Computed values

According to r2SCAN+rVV10, C10H10MnN8O6 [P-1, no. 2] has a magnetic moment of 5.00 μB per formula unit.

According to DFT (r2SCAN), HoTe [P63/mmc, no. 194] (remark: 4f moments left out) has a total magnetic moment of 0.00 μB/formula unit.